Calculated properties

## Rb4CdNp3O12 [Im-3m], 237Np Mössbauer parameters
r2SCAN results
Np isomer shift relative to NpAl2: -59 mm/s